DFT results

* AgCrHfS4 (Imma): r²SCAN and HSE06 highest LO frequency of the IR-active modes 368 cm^-1
* AlVW2O8 (P2/c): r²SCAN+U formation energy from the elements -2.46 eV/atom
* La3CrC3 (Cmcm): r2SCAN meta-GGA average net Bader charge per La atom 1.49 e, average net Bader charge per Cr atom 0.77 e, average net Bader charge per C atom -1.75 e
* LaRhIn(10-10) surface (P-62m), La-terminated, with Rh beneath: r2SCAN meta-GGA La surface-atom displacement along the outward normal, referenced to the slab center -0.20 Å
* CaLaIn2 (Fm-3m): r2SCAN meta-GGA 11 component of the elastic stiffness tensor in Voigt notation 57.8 GPa, 12 component of the elastic stiffness tensor in Voigt notation 39.0 GPa, 44 component of the elastic stiffness tensor in Voigt notation 39.9 GPa
* Lu2SbTe (R-3m), spin-orbit: if heavy: the bands' velocities (r²SCAN, with PBEsol's spin-orbit correction) plasma frequency (r2SCAN, with any SOC correction) 4.66 eV
* C10H8N12O2Zn2 (C2/c): r²SCAN+rVV10 CBM effective mass 5.80 m₀
* RhPtGe2 (Pmn21): r2SCAN meta-GGA maximum ρλ over the transport axes 53.7 ×10⁻¹⁶ Ω m²
* Ti3TaN2 (Cmcm): r2SCAN meta-GGA volume-normalized absorption cross section of a small nanosphere in water (400–700 nm) 15 μm²/μm³, volume-normalized absorption cross section of a small nanosphere in water (700–1350 nm) 6.1 μm²/μm³
* YScCSe (P-3m1): r2SCAN meta-GGA electric field gradient V_zz at Y -0.07 ×10²¹ V/m², asymmetry parameter of the electric field gradient at Y 0.00, electric field gradient V_zz at Sc 0.51 ×10²¹ V/m², asymmetry parameter of the electric field gradient at Sc 0.00, absolute value of eQV_zz/h at the scandium nucleus 2.71 MHz, highest pure quadrupole resonance frequency of scandium 0.580 MHz
* Ti4VGa5 (P4/mmm): r2SCAN meta-GGA formation energy from the elements -0.48 eV/atom
* Ba2Ge (Pnma), K_Ba, crystallographic site 4c, frac. coords. [0.02, 0.25, 0.17]: DD-RSH-CAM trap level E_t − E_v (-/0) 0.00 eV, trap depth E_c − E_t (-/0) 0.19 eV